DFT results

Q: What does r2SCAN give for tetragonal Co₂B [I4/mcm]?
A: The absorption cross section per particle volume (C_abs/V) for a small sphere immersed in water, 400 to 700 nm is 12 μm²/μm³ and the absorption cross section per particle volume (C_abs/V) for a small sphere immersed in water, 700 to 1350 nm is 4.8 μm²/μm³.

Q: What does r2SCAN give for hexagonal Y₃PdCd₃Ge₂ [P-62m]?
A: The absorption cross section per particle volume (C_abs/V) for a small sphere immersed in water, 400 to 700 nm is 12 μm²/μm³ and the absorption cross section per particle volume (C_abs/V) for a small sphere immersed in water, 700 to 1350 nm is 5.5 μm²/μm³.

Task: estimate the r2SCAN result for monoclinic NbRh₆Pt₂ [C2/m].
Answer: absorption cross section per particle volume (C_abs/V) for a small sphere immersed in water, 400 to 700 nm 8.2 μm²/μm³ and absorption cross section per particle volume (C_abs/V) for a small sphere immersed in water, 700 to 1350 nm 2.1 μm²/μm³

Task: estimate the r2SCAN result for cubic HfNi₄Ir [F-43m].
Answer: absorption cross section per particle volume (C_abs/V) for a small sphere immersed in water, 400 to 700 nm 15 μm²/μm³ and absorption cross section per particle volume (C_abs/V) for a small sphere immersed in water, 700 to 1350 nm 3.7 μm²/μm³

Task: estimate the r2SCAN result for orthorhombic Pd₇Al₂Si₂ [Imm2].
Answer: absorption cross section per particle volume (C_abs/V) for a small sphere immersed in water, 400 to 700 nm 17 μm²/μm³ and absorption cross section per particle volume (C_abs/V) for a small sphere immersed in water, 700 to 1350 nm 5.5 μm²/μm³

Q: What does r2SCAN give for trigonal Hf₄Sn₂CN [P-3m1]?
A: The absorption cross section per particle volume (C_abs/V) for a small sphere immersed in water, 400 to 700 nm is 15 μm²/μm³ and the absorption cross section per particle volume (C_abs/V) for a small sphere immersed in water, 700 to 1350 nm is 6.3 μm²/μm³.

Q: What does r2SCAN give for tetragonal BaRh₄B₄ [P4₂/n]?
A: The absorption cross section per particle volume (C_abs/V) for a small sphere immersed in water, 400 to 700 nm is 14 μm²/μm³ and the absorption cross section per particle volume (C_abs/V) for a small sphere immersed in water, 700 to 1350 nm is 5.0 μm²/μm³.

Task: estimate the r2SCAN result for tetragonal YRu₂Zn₂B [P4/mmm].
Answer: absorption cross section per particle volume (C_abs/V) for a small sphere immersed in water, 400 to 700 nm 16 μm²/μm³ and absorption cross section per particle volume (C_abs/V) for a small sphere immersed in water, 700 to 1350 nm 8.7 μm²/μm³